At the r²SCAN level, CaPr2YZn2 in P4mm shows an enthalpy of formation of -0.20 eV/atom.
According to PET-OMat-S (machine-learned potential), KTlTe2 in I4/mcm, #140 has an enthalpy of formation of -0.53 eV/atom.
At the r²SCAN level, Ag2Zn2In2TeSe5 in P1 shows an enthalpy of formation of -0.58 eV/atom.
At the PBEsol level, PtAgCuAl5 in P3m1, #156 shows an enthalpy of formation of -0.32 eV/atom.
At the r²SCAN level, Zn3Ta14S24 in P1 shows an enthalpy of formation of -1.18 eV/atom.
According to HSE06, monoclinic Y2O3 has an enthalpy of formation of -3.67 eV/atom. Measurements on Y2O3 (cubic, Ia-3) find a formation enthalpy of -455.4 kcal/mol (298 K).
According to r²SCAN, K3ClF6 in P21/c, #14 has an enthalpy of formation of -2.06 eV/atom.
At the r²SCAN level, Mg2GaGe in Amm2 shows an enthalpy of formation of -0.19 eV/atom.
At the r²SCAN level, LiNd2HO3 in Immm shows an enthalpy of formation of -2.74 eV/atom.
According to r²SCAN, Li2YS3 in P-1, #2 has an enthalpy of formation of -1.70 eV/atom.
According to r²SCAN, Y2Ag2MgGa2 in P1, #1 (P1 site ordering) has an enthalpy of formation of -0.39 eV/atom.
According to r²SCAN, Hf6WSb2 in P-62m has an enthalpy of formation of -0.32 eV/atom.
According to r²SCAN, IrMoO5 in Amm2, #38 has an enthalpy of formation of -1.41 eV/atom.
According to HSE06, Pd2AuTe6 in P-31c, #163 (remark: doubtful: it includes the strain energy of another functional's geometry) has an enthalpy of formation of -0.26 eV/atom.
According to r²SCAN, CaPbS2 in I41/amd, #141 has an enthalpy of formation of -1.55 eV/atom.
According to r²SCAN, Ca2PtGa2 in C2/m, #12 has an enthalpy of formation of -0.80 eV/atom.
At the r²SCAN level, Ti8CuC4 in C2/m shows an enthalpy of formation of -0.64 eV/atom.
At the r2SCAN+rVV10 level, CsAgLaCl5 in C2/c, #15 shows an enthalpy of formation of -2.12 eV/atom.
According to HSE06, Rb2CaCd2O4 in C2/m, #12 (remark: doubtful: it includes the strain energy of another functional's geometry) has an enthalpy of formation of -1.47 eV/atom.
At the r²SCAN level, ZnH2C4O4 in C2/c, #15 shows an enthalpy of formation of -0.81 eV/atom.
At the r²SCAN level, IrOs2O6 in Pbcn, #60 shows an enthalpy of formation of -0.94 eV/atom.
According to r2SCAN+rVV10, K2WSe4 in Pnma has an enthalpy of formation of -0.95 eV/atom.
According to r²SCAN, Ta2RuSi2 in P4/mbm, #127 has an enthalpy of formation of -0.60 eV/atom.
According to LDA, Cs3Ag3As2 in R-3m has an enthalpy of formation of -0.36 eV/atom.
According to r²SCAN, LaRhBi in P-62m, #189 has an enthalpy of formation of -0.87 eV/atom.
At the r2SCAN+rVV10 level, Y5Ge2Sb2 in Cmce, #64 shows an enthalpy of formation of -1.17 eV/atom.
According to r2SCAN+rVV10, CsMgScS3 in Cmcm, #63 has an enthalpy of formation of -1.87 eV/atom.
According to r²SCAN, Mn6SiB2 in Immm has an enthalpy of formation of -0.24 eV/atom.
According to r2SCAN+rVV10, IrZn2Sb in Pnma has an enthalpy of formation of -0.18 eV/atom.
According to r2SCAN+rVV10, InBrCl2 in C2/m, #12 has an enthalpy of formation of -1.30 eV/atom.
According to PBEsol, Ti3Co2Cu in P4/mmm, #123 has an enthalpy of formation of -0.30 eV/atom.
According to r2SCAN+U+rVV10, SrMnInCl5 in C2/c, #15 has an enthalpy of formation of -1.83 eV/atom.